Simulation summary

AgPdAl2 [Fm-3m] | AM05 | volume of the unit cell (16 atoms): 237.3 Å³
face-centered cubic Pt | DFT-PBE | cell volume V: 62.31 Å³ | number of atoms in the cell: 4 | volume per atom: 15.58 Å³
Mg5Ga2 [C2/c] | DFT-r2SCAN | cell volume: 587.2 Å³ | number of formula units Z: 4 | volume per atom: 20.97 Å³
Rb2SCl4Br2 [I4/mmm] | PET-OMat-S+D3(BJ) (machine-learned potential) | conventional cell volume: 513.7 Å³ | number of atoms in the cell: 18
SrCuGe2 [Cmcm] | PET-MAD-S 1.6 (machine-learned potential) | unit cell volume (Z = 4): 330.0 Å³
TiTa2NbRu4 [Cmmm] | DFT-PBE | volume of the conventional unit cell: 250.3 Å³ | number of formula units Z: 2 | volume per atom: 15.64 Å³
ScAlO3 perovskite [Pnma] | BEEF-vdW | unit-cell volume: 191.8 Å³ | number of formula units Z: 4
Cd3SSe2 [P3m1] | AM05 | cell volume V (6 atoms): 164.0 Å³ | volume per atom: 27.33 Å³
β-MoSi2 [P6222] | DFT-r2SCAN | cell volume V (Z = 3): 119.7 Å³
Ba3PtZrS6 [Cc] | DFT-r2SCAN | unit-cell volume: 1169 Å³ | number of formula units Z: 4 | volume per atom: 26.56 Å³
Sb2Te3 [Pnma] | PET-OMAD-S+D3(BJ) (machine-learned potential) | volume of the conventional unit cell: 586.6 Å³ | number of atoms in the cell: 20 | volume per atom: 29.33 Å³
VGa4 [Im-3m] | MACE-MPA-0 (machine-learned potential) | volume of the unit cell (Z = 2): 190.8 Å³ | volume per atom: 19.08 Å³
AgGaSiSe4 [I-4] | r²SCAN+rVV10 | volume of the conventional unit cell: 338.9 Å³ | number of atoms in the cell: 14
B19 VPt | DFT (LDA) | volume of the unit cell: 53.89 Å³ | number of atoms in the cell: 4 | volume per atom: 13.47 Å³
LaPtSi [I41md] | DFT-HSE06 | unit-cell volume: 264.9 Å³ | number of formula units Z: 4 | volume per atom: 22.08 Å³
Sc3ZrCu2 [P4/mmm] | r²SCAN+rVV10 | unit cell volume (Z = 1): 114.1 Å³
Pd3Cu [Pmmm] | PET-OMAD-S (machine-learned potential) | unit cell volume (4 atoms): 55.38 Å³
GaAlAs2 [P3m1] | DFT-r2SCAN | volume of the conventional unit cell (4 atoms): 91.35 Å³
Sr2YPt4Ga3 [P-4m2] | DFT-r2SCAN | volume of the unit cell (10 atoms): 212.4 Å³
Ag2CuNbSe4 [I222] | vdW-DF-cx | volume of the unit cell: 361.8 Å³ | number of atoms in the cell: 16 | volume per atom: 22.61 Å³
TiAl5 [C2/m] | DFT-PBEsol | cell volume: 192.6 Å³ | number of formula units Z: 2 | volume per atom: 16.05 Å³
tetragonal ZrO2 | rev-vdW-DF2 | conventional cell volume: 68.65 Å³ | number of formula units Z: 2
SrNbSe3 [Pm-3m] | MACE-MPA-0 (machine-learned potential) | unit cell volume (Z = 1): 131.2 Å³
AlTaO4 [I41md] | DFT-HSE06 | volume of the unit cell: 246.7 Å³ | number of formula units Z: 4 | volume per atom: 10.28 Å³
ZnSnO3 [Amm2] | rigid-ion Morse (force field) | conventional cell volume (10 atoms): 165.8 Å³
RuIrCo [Pmm2] | PET-OMat-S (machine-learned potential) | conventional cell volume: 78.37 Å³ | number of formula units Z: 2 | volume per atom: 13.06 Å³
ScGa2BP4 [Pm] | PET-OMat-S (machine-learned potential) | volume of the conventional unit cell: 156.2 Å³ | number of formula units Z: 1
TaVPt6 [Cmmm] | PET-OMat-S (machine-learned potential) | cell volume: 247.2 Å³ | number of formula units Z: 2 | volume per atom: 15.45 Å³
Y3Bi2Te [Immm] | DFT-r2SCAN | unit cell volume (Z = 2): 370.1 Å³
Ba2SrPt [Cmmm] | r²SCAN+rVV10 | volume of the unit cell (8 atoms): 387.7 Å³
Fe5Rh4Ir [P4/m] | MACE-MPA-0 (machine-learned potential) | unit cell volume (Z = 1): 137.2 Å³
Ag2CuPSe4 [Pmn21] | DFT-r2SCAN | unit cell volume: 366.9 Å³ | number of atoms in the cell: 16 | volume per atom: 22.93 Å³